{"compound": "NaYNi4B4 (sodium yttrium nickel boride)", "space_group": "C2", "method": "r2SCAN meta-GGA", "unit cell volume (20 atoms) [Å³]": 234.8}
{"compound": "CdCrF6 (cadmium chromium fluoride)", "space_group": "R-3", "method": "DFT (PBEsol)", "conventional cell volume (hexagonal axes) [Å³]": 322.0, "number of formula units Z": 3}
{"compound": "SrPbF6 (strontium hexafluoroplumbate)", "space_group": "R-3", "method": "r²SCAN+rVV10", "unit cell volume (hexagonal axes, 24 atoms) [Å³]": 316.3}
{"compound": "Ti3V intermetallic", "space_group": "Cmcm", "method": "r2SCAN meta-GGA", "cell volume (Z = 4) [Å³]": 269.6}
{"compound": "IrAg7 intermetallic", "space_group": "Fm-3m", "method": "optB86b-vdW", "volume of the unit cell (32 atoms) [Å³]": 532.0}
{"compound": "K2HfF6 (potassium hexafluorohafnate)", "space_group": "P-3m1", "method": "HSE06 hybrid DFT", "unit-cell volume [Å³]": 148.8, "number of atoms in the cell": 9, "volume per atom [Å³]": 16.53}
{"compound": "BCa15O48ScSe15", "space_group": "P1", "method": "r²SCANh", "unit cell volume [Å³]": 1110, "number of atoms in the cell": 80}
{"compound": "NOCl (nitrosyl chloride)", "space_group": "Pnma", "method": "HSE06+D3", "unit cell volume (Z = 4) [Å³]": 257.4}
{"compound": "NiPd intermetallic", "space_group": "I4_1/amd", "method": "DFT (PBEsol)", "unit cell volume (8 atoms) [Å³]": 101.1}
{"compound": "MgLaNi2Sb2 (magnesium lanthanum nickel antimonide)", "space_group": "P-3m1", "method": "r2SCAN meta-GGA", "cell volume V [Å³]": 121.3, "number of atoms in the cell": 6}
{"compound": "In3ScAl2Sb6", "space_group": "Pmm2", "method": "DFT (PBEsol)", "cell volume V (12 atoms) [Å³]": 392.8}
{"compound": "Hg2Se2TeZn", "space_group": "I-4m2", "method": "r²SCAN+SOC", "conventional cell volume (12 atoms) [Å³]": 344.5}
{"compound": "Al4SSb4Zn", "space_group": "R3m", "method": "DFT-LDA", "cell volume V (hexagonal axes) [Å³]": 796.5, "number of formula units Z": 3}
{"compound": "high-temperature barium metasilicate", "method": "r2SCAN meta-GGA", "cell volume V (20 atoms) [Å³]": 321.5}
{"compound": "Sr2Ir4Ge3Sb", "space_group": "P-4m2", "method": "r2SCAN meta-GGA", "conventional cell volume (10 atoms) [Å³]": 195.7}
{"compound": "ordered Ge0.5Sn0.5Hf2C2", "space_group": "I-4", "method": "r2SCAN meta-GGA", "conventional cell volume (20 atoms) [Å³]": 353.7}